## Ti5NbNi4 (No. 123)
r2SCAN results
bulk modulus: 159 GPa

## SmYbS3 (No. 63)
r2SCAN shifted to the HSE06 gap results
remark: 4f levels left out
calculated onset above band gap: 0.14 eV
onset of direct absorption at 10 per μm: 1.93 eV
direct absorption at 589 nm: 66 per μm
efficiency of an ideal solar cell 0.5 μm thick by direct absorption: 24.9 %

## glassy (HfO2)0.47(SiO2)0.31(ZrO2)0.13(MgO)0.09
r2SCAN+rVV10 results
remark: a learned potential made the glass
mean Born charge (Hf): 4.77 e
mean Born charge (Mg): 2.19 e
mean Born charge (O): -2.19 e
mean Born charge (Si): 3.56 e
mean Born charge (Zr): 4.87 e

## Cu2HgSiSe3S (No. 8)
HSE06 results
calculated band gap: 1.10 eV

## BaV2F12 (No. 1)
rVV10 results
remark: without LO-TO splitting
highest zone-center phonon frequency: 754 cm-1

## MnRh2Ga (Fm-3m), spins up-up-down-down
N12 results
largest spin moment on one atom: 3.432 μB
energy relative to the parallel start: 77.05 meV per Mn atom

## Pd3Pb (Pm-3m)
r2SCAN results
reflectance (450 nm): 65 %
reflectance (550 nm): 69 %
reflectance (633 nm): 71 %
reflectance (650 nm): 72 %

## Sr3PtAg3 (No. 12)
r2SCAN results
plasma frequency: 3.28 eV
rms Fermi velocity: 5.31 ×10⁵ m/s
resistivity times mean free path: 26.1 ×10⁻¹⁶ Ω m²
lowest plasma frequency: 2.92 eV
highest plasma frequency: 3.73 eV
resistivity times mean free path along best axis: 21.2 ×10⁻¹⁶ Ω m²

## glassy (La2O3)0.42(Al2O3)0.3(Sc2O3)0.28
r2SCAN+rVV10 results
remark: a learned potential made the glass
density: 4.912 g/cm³
Young's modulus: 101 GPa
mean coordination of the cations: 5.80
mean bond length: 2.234 Å
formation energy: -3.61 eV/atom

## Ca3Cu2Zn2As4 (No. 164), conduction electrons
HSE06 with spin–orbit coupling results
highest power factor over relaxation time (300 K): 18 ×10¹⁰ W/(m K² s)
highest power factor over relaxation time (600 K): 50 ×10¹⁰ W/(m K² s)
highest power factor over relaxation time (900 K): 86 ×10¹⁰ W/(m K² s)

## C23H18Ag2N12 (No. 1)
r2SCAN+rVV10 results
energy above hull: 310 meV/atom
cohesive energy: 5.01 eV/atom
density: 1.79 g/cm³

## KAgCo2Cl6 (No. 15)
r2SCAN+U+rVV10 shifted to the HSE06 gap results
refractive index at long wavelengths: 1.76
electronic permittivity: 3.10
refractive index at 589 nm: 1.80
birefringence at long wavelengths: 0.047
birefringence at 589 nm: 0.059
Abbe number: 28